DFT results

formula  symmetry  functional  K0 [GPa]
RbAuF2  Pa-3  r2SCAN  16
Al3BO6  P-1, #2  r2SCAN  219